Simulation summary

When amorphous Ge50As16Se34 (at.%) is calculated with r2SCAN with HSE06's shift (remark: a learned potential made the glass), the optical constant n at 1550 nm is 4.284.

When amorphous Ge35Se65 (at.%) is calculated with r2SCAN with HSE06's shift (remark: a learned potential made the glass), the optical constant n at 1550 nm is 2.541.

When amorphous Ge32As13Te55 (at.%) is calculated with r2SCAN with HSE06's shift (remark: a learned potential made the glass), the optical constant n at 1550 nm is 4.423.

We ran r2SCAN with HSE06's shift on amorphous Ge40Si27Se33 (remark: a learned potential made the glass) and found that its optical constant n at 1550 nm is 3.589.

We ran r2SCAN with HSE06's shift on amorphous As42Te58 (at.%) (remark: a learned potential made the glass) and found that its optical constant n at 1550 nm is 4.559.

When amorphous Si12Te82Se6 is calculated with r2SCAN with HSE06's shift (remark: a learned potential made the glass), the optical constant n at 1550 nm is 4.204.

We ran r2SCAN with HSE06's shift on amorphous Ge20Te65S15 (at.%) (remark: a learned potential made the glass) and found that its optical constant n at 1550 nm is 3.936.

When amorphous Ge50S21Se16Te13 is calculated with r2SCAN with HSE06's shift (remark: a learned potential made the glass), the optical constant n at 1550 nm is 3.880.